Simulation summary

compound & space group & case & theory & computed E$_{gap}$ [eV] \\
\hline
monoclinic K$_{2}$USn$_{2}$S$_{6}$ & C2/m, no. 12 & - & HSE & 1.4 \\
rhombohedral YZn$_{3}$InO$_{6}$ & R3m, no. 160 & at the lattice parameters of ScZn$_{3}$InO$_{6}$ & HSE & 2.0 \\
Rb4NpF10 & I4/m & - & HSE & 1.1 \\
cubic Ba$_{6}$Sr$_{2}$Pd(111) surface & Fm-3m, no. 225 & 7.2 Å thin film & HSE & 0.0 \\